formula & space group & system & theory & energy of formation [eV per atom] & experimental value \\
\hline
CoSi2 & P6/mmm & - & PBEsol & 0.24 & CoSi2 (Fm-3m): formation enthalpy = -24.6 kcal/mol (298 K) \\
Co0.5Fe0.5Al & Pm-3m & disordered solid solution & r2SCAN & -0.35 & - \\
AlGaMgO4 & Imma & - & r2SCAN & -2.82 & - \\
Pu2NiCaN4 & Cmcm & - & r2SCAN & -1.10 & - \\
Ga2Mg5 & Ibam & - & r2SCAN & -0.14 & formation enthalpy = -76.3 kJ/mol, or -0.11297 eV/atom (referred to solid Mg and solid Ga) \\
Mg2LiBTe4 & I-42m & - & B3LYP & -0.71 & - \\
La2RhIr3Si4 & P-4m2 & - & r2SCAN & -1.11 & - \\
RuMnNbTa & P4mm & - & r2SCAN & -0.20 & - \\
Ba4Pd3Ge & Pmm2 & - & r2SCAN & -0.59 & - \\
PbPtS2Se2 & Imm2 & - & r2SCAN & -0.30 & - \\
PtLa2Sr & R-3m & - & r2SCAN & -0.60 & - \\
ZnAgPt2 & P4/mmm & - & r2SCAN+D3(BJ)-ATM & -0.33 & - \\